formula & space group & method & result \\
\hline
lanthanum vanadium oxide La$_{11}$V$_4$O$_{26}$ & P$\bar{1}$ & r²SCAN+U & 5d orbital population per La atom (occupied states) 1.1; occupied La 5d band center relative to the Fermi level -4.63 eV; 4f orbital population per La atom (occupied states) 0.2; occupied La 4f band center relative to the Fermi level -3.61 eV; 3d orbital population per V atom (occupied states) 2.9; occupied V 3d band center relative to the Fermi level -5.90 eV \\
strontium actinium platinum oxide SrAc$_2$PtO$_6$ & P2$_1$/c & r2SCAN meta-GGA & 5d orbital population per Pt atom (occupied states) 7.6; platinum 5d band centre (filled states only, valence band top at zero) -3.35 eV; 6d orbital population per Ac atom (occupied states) 1.1; actinium 6d band centre (filled states only, valence band top at zero) -2.98 eV; 5f orbital population per Ac atom (occupied states) 0.4; actinium 5f band centre (filled states only, valence band top at zero) -2.58 eV \\
Nb3WMo & C2/m & r2SCAN meta-GGA & 4d orbital population per Nb atom (occupied states) 4.2; occupied Nb 4d band center relative to the Fermi level -1.97 eV; 5d orbital population per W atom (occupied states) 4.9; occupied W 5d band center relative to the Fermi level -2.01 eV; 4d orbital population per Mo atom (occupied states) 5.3; occupied Mo 4d band center relative to the Fermi level -1.93 eV \\
C$_4$H$_{20}$FO$_4$P & I4$_1$/a & r²SCAN+rVV10 & 2p orbital population per C atom (occupied states) 3.5; carbon 2p band centre (filled states only, valence band top at zero) -3.39 eV; 1s orbital population per H atom (occupied states) 0.6; hydrogen 1s band centre (filled states only, valence band top at zero) -5.08 eV; 3p orbital population per P atom (occupied states) 2.5; phosphorus 3p band centre (filled states only, valence band top at zero) -5.26 eV \\
half-Heusler BiNdPd & - & r²SCAN+rVV10 & 5d orbital population per Nd atom (occupied states) 2.2; neodymium 5d band centre (filled states only, valence band top at zero) -2.58 eV; 4d orbital population per Pd atom (occupied states) 9.3; palladium 4d band centre (filled states only, valence band top at zero) -3.48 eV; 6s orbital population per Bi atom (occupied states) 1.6; bismuth 6s band centre (filled states only, valence band top at zero) -11.26 eV \\
rubidium potassium cerium selenide Rb$_3$KCe$_2$Se$_6$ & C2/m & r²SCAN+rVV10 & 4p orbital population per Rb atom (occupied states) 6.0; rubidium 4p band centre (filled states only, valence band top at zero) -10.44 eV; 3p orbital population per K atom (occupied states) 6.0; potassium 3p band centre (filled states only, valence band top at zero) -12.57 eV; 5d orbital population per Ce atom (occupied states) 2.1; 4f orbital population per Ce atom (occupied states) 1.0 \\
Sr2InSi2 & P4/mbm & r2SCAN meta-GGA & 5s orbital population per In atom (occupied states) 1.3; occupied In 5s band center relative to the Fermi level -5.29 eV; 5p orbital population per In atom (occupied states) 2.4; occupied In 5p band center relative to the Fermi level -2.12 eV; 3p orbital population per Si atom (occupied states) 3.4; occupied Si 3p band center relative to the Fermi level -2.10 eV \\
C$_7$H$_4$O$_3$Pb & P2$_1$/c & r²SCAN+rVV10 & 6s orbital population per Pb atom (occupied states) 1.9; lead 6s band centre (filled states only, valence band top at zero) -5.69 eV; 6p orbital population per Pb atom (occupied states) 0.9; lead 6p band centre (filled states only, valence band top at zero) -3.84 eV; 1s orbital population per H atom (occupied states) 0.7; hydrogen 1s band centre (filled states only, valence band top at zero) -5.94 eV \\
B2 TeTh & - & r²SCAN+rVV10 & 5p orbital population per Te atom (occupied states) 4.1; occupied Te 5p band center relative to the Fermi level -4.14 eV \\
cesium lithium cerium bromide CsLiCeBr$_6$ & P$\bar{3}$1c & r²SCAN+rVV10 & 5p orbital population per Cs atom (occupied states) 6.0; cesium 5p band centre (filled states only, valence band top at zero) -6.30 eV; 5d orbital population per Ce atom (occupied states) 2.0; 4f orbital population per Ce atom (occupied states) 1.0; cerium 4f band centre (filled states only, valence band top at zero) -0.54 eV; 4p orbital population per Br atom (occupied states) 5.4 \\
TaH & Cccm & r2SCAN meta-GGA & 5d orbital population per Ta atom (occupied states) 4.1; occupied Ta 5d band center relative to the Fermi level -3.05 eV; 1s orbital population per H atom (occupied states) 1.0; occupied H 1s band center relative to the Fermi level -8.12 eV \\
cobalt rhodium niobium oxide CoRhNbO$_6$ & P4$_2$nm & r²SCAN+U & 3d orbital population per Co atom (occupied states) 7.1; occupied Co 3d band center relative to the Fermi level -2.97 eV; 4d orbital population per Rh atom (occupied states) 7.0; occupied Rh 4d band center relative to the Fermi level -3.50 eV; 4d orbital population per Nb atom (occupied states) 2.5; occupied Nb 4d band center relative to the Fermi level -4.88 eV \\
iron silicide Fe$_2$Si & P4/mmm & r2SCAN meta-GGA & 3d orbital population per Fe atom (occupied states) 7.0; occupied Fe 3d band center relative to the Fermi level -2.27 eV; 3p orbital population per Si atom (occupied states) 2.9; occupied Si 3p band center relative to the Fermi level -5.26 eV \\
C2H4LiO5P & P21/c & r²SCAN+rVV10 & 1s orbital population per H atom (occupied states) 0.5; hydrogen 1s band centre (filled states only, valence band top at zero) -5.47 eV; 2p orbital population per C atom (occupied states) 2.5; carbon 2p band centre (filled states only, valence band top at zero) -4.39 eV; 3p orbital population per P atom (occupied states) 1.3; phosphorus 3p band centre (filled states only, valence band top at zero) -4.92 eV \\
lanthanum rhodium hydride LaRhH$_4$ & Immm & r2SCAN meta-GGA & 1s orbital population per H atom (occupied states) 1.1; hydrogen 1s band centre (filled states only, valence band top at zero) -3.75 eV \\
Ag-Zn-Ga compound Ag$_4$ZnGa$_2$ & Immm & r2SCAN meta-GGA & 4p orbital population per Ga atom (occupied states) 2.2; occupied Ga 4p band center relative to the Fermi level -4.09 eV \\
strontium ytterbium tantalum oxide Sr$_2$YbTaO$_6$ & P2$_1$/c & r2SCAN meta-GGA & 5d orbital population per Yb atom (occupied states) 1.3; ytterbium 5d band centre (filled states only, valence band top at zero) -2.95 eV; 4f orbital population per Yb atom (occupied states) 13; ytterbium 4f band centre (filled states only, valence band top at zero) -1.21 eV; 5d orbital population per Ta atom (occupied states) 2.3; tantalum 5d band centre (filled states only, valence band top at zero) -3.85 eV \\
Pb2PtBr8 & C2/m & r²SCAN+rVV10 & 6s orbital population per Pb atom (occupied states) 2.0; lead 6s band centre (filled states only, valence band top at zero) -6.75 eV; 6p orbital population per Pb atom (occupied states) 1.4; 5d orbital population per Pt atom (occupied states) 8.3; platinum 5d band centre (filled states only, valence band top at zero) -3.75 eV; 4p orbital population per Br atom (occupied states) 5.3 \\
C$_8$H$_{12}$CuN$_4$O$_6$V$_2$ & P2$_1$/c & r²SCAN+rVV10 & 2p orbital population per O atom (occupied states) 4.8; oxygen 2p band centre (filled states only, valence band top at zero) -3.02 eV; 2p orbital population per N atom (occupied states) 3.3; nitrogen 2p band centre (filled states only, valence band top at zero) -5.05 eV; 1s orbital population per H atom (occupied states) 0.7; hydrogen 1s band centre (filled states only, valence band top at zero) -6.02 eV \\
sodium lanthanum yttrium fluoride Na$_2$LaYF$_8$ & I$\bar{4}$m2 & r2SCAN meta-GGA & 2p orbital population per F atom (occupied states) 5.6; fluorine 2p band centre (filled states only, valence band top at zero) -1.25 eV \\
vanadium zinc silicide V$_{12}$Zn$_3$Si & Pmmm & r2SCAN meta-GGA & 3d orbital population per V atom (occupied states) 4.1; occupied V 3d band center relative to the Fermi level -1.53 eV; 3d orbital population per Zn atom (occupied states) 9.9; occupied Zn 3d band center relative to the Fermi level -7.33 eV; 3p orbital population per Si atom (occupied states) 3.2; occupied Si 3p band center relative to the Fermi level -3.68 eV \\
C16H28Cl2F6P2Pd & P-1 & r²SCAN+rVV10 & 1s orbital population per H atom (occupied states) 0.7; hydrogen 1s band centre (filled states only, valence band top at zero) -4.54 eV; 3p orbital population per Cl atom (occupied states) 5.5; chlorine 3p band centre (filled states only, valence band top at zero) -1.67 eV; 2p orbital population per F atom (occupied states) 5.1; fluorine 2p band centre (filled states only, valence band top at zero) -6.85 eV \\
Pd-Cu-Ag-Au compound PdCuAgAu & P4mm & r2SCAN meta-GGA & 5d orbital population per Au atom (occupied states) 9.8; occupied Au 5d band center relative to the Fermi level -4.54 eV \\
LaRh2GeP & P4/nmm & r2SCAN meta-GGA & 4s orbital population per Ge atom (occupied states) 1.3; occupied Ge 4s band center relative to the Fermi level -9.11 eV; 4p orbital population per Ge atom (occupied states) 2.7; occupied Ge 4p band center relative to the Fermi level -3.55 eV; 3p orbital population per P atom (occupied states) 3.5; occupied P 3p band center relative to the Fermi level -4.62 eV \\